{"formula": "rhombohedral Mg3BeSe2Te2", "sg": "#160", "xc": "LDA+U", "unit cell volume (hexagonal axes) [Å³]": 626.2, "number of atoms in the cell": 24}
{"formula": "monoclinic LuCuTe2", "sg": "#10", "xc": "r²SCAN+rVV10", "unit cell volume [Å³]": 212.7, "number of formula units Z": 2}
{"formula": "hexagonal Ti5AlSn3", "sg": "#193", "xc": "r²SCAN", "unit cell volume [Å³]": 326.9, "number of atoms in the cell": 18}
{"formula": "orthorhombic Eu2Pd5AlSi4", "sg": "#47", "xc": "PBE+U", "unit cell volume (Z = 1) [Å³]": 212.5}
{"formula": "orthorhombic Hf3Ta5N8", "sg": "#25", "xc": "PET-OMat-S (machine-learned potential)", "unit cell volume [Å³]": 176.8, "number of formula units Z": 1}
{"formula": "Y-124 (Ba2YCu4O8)", "xc": "vdW-DF-cx", "unit cell volume [Å³]": 397.8, "number of formula units Z": 2, "volume per atom [Å³]": 13.26}
{"formula": "monoclinic Hf2TeOH2Br2", "sg": "#6", "xc": "SevenNet-l3i5+D3(BJ) (machine-learned potential)", "unit cell volume [Å³]": 150.9, "number of formula units Z": 1}
{"formula": "monoclinic Bi2SnS5", "sg": "#12", "xc": "r²SCAN+rVV10", "unit cell volume [Å³]": 774.4, "number of atoms in the cell": 32, "volume per atom [Å³]": 24.20}
{"formula": "HgIn4As4Se", "sg": "R3m", "xc": "r²SCANh", "unit cell volume (hexagonal axes, 30 atoms) [Å³]": 853.2}
{"formula": "rhombohedral C", "sg": "#166", "xc": "rev-vdW-DF2", "unit cell volume (hexagonal axes) [Å³]": 107.5, "number of atoms in the cell": 12}
{"formula": "monoclinic RbLu2TaO6", "sg": "#11", "xc": "r²SCAN+rVV10", "unit cell volume [Å³]": 266.2, "number of atoms in the cell": 20}
{"formula": "tetragonal Sr2ZrTiO6", "sg": "#123", "xc": "SevenNet-0 (machine-learned potential)", "unit cell volume (10 atoms) [Å³]": 135.2}